Simulation summary

Task: estimate the the study of a defect in DD-RSH-CAM (with r2SCAN+rVV10's lattice and size correction) result for a carbon substitutional on nitrogen (CN) in BN (F-43m, no. 216).
Answer: defect's donor level by DD-RSH-CAM, below the conduction-band bottom 6.00 eV, defect's acceptor level by DD-RSH-CAM, above the valence-band top 1.44 eV and defect's deepest level by DD-RSH-CAM, from the nearer band edge 1.44 eV